Calculated properties

TM gives monoclinic NiPdFeV (space group P2/m, #10) (remark: another spin order may be lower) a magnetic moment of 2.68 μB per formula unit.